With vdW-DF3-opt2, we obtain for Hf₃C [Immm, No. 71] a volume of 18 A^3/atom. Calculations on Ca₂PbNpO₆ [R3, No. 146] with r2SCAN meta-GGA yield a volume of 16 A^3/atom. With DFT-LDA, we obtain for Pt₃TeSe₅ [R3, No. 146] a volume of 20 A^3/atom. Calculations on Ag₂PtI₃Br [Amm2, No. 38] with DFT-LDA yield a volume of 28 A^3/atom. Calculations on Y₂SnSe [I4₁/amd, No. 141] with r2SCAN+rVV10 yield a volume of 27 A^3/atom. With r2SCAN meta-GGA, we obtain for Sr₅Cu₂N₄ [P4/ncc, No. 130] a volume of 21 A^3/atom. With r2SCAN+rVV10, we obtain for NpI₄ [C2/c, No. 15] a volume of 44 A^3/atom. With r2SCAN+rVV10, we obtain for RbMgCl3 [P63/mmc] a volume of 25 A^3/atom. With r2SCAN meta-GGA, we obtain for Zr6PtP2 [P-62m] a volume of 19 A^3/atom. With r2SCAN meta-GGA, we obtain for Ru₄RhPdAg₆Zn₃Ge₂Si [P4mm, No. 99] a volume of 15 A^3/atom. With DFT (PBEsol), we obtain for NbTaSi₂C₄ [P3m1, No. 156] (-0.8% uniaxial strain along [11-20]) a volume of 12 A^3/atom. Calculations on CsPaV₂O₈ [P3̄m1, No. 164] with r2SCAN meta-GGA yield a volume of 21 A^3/atom.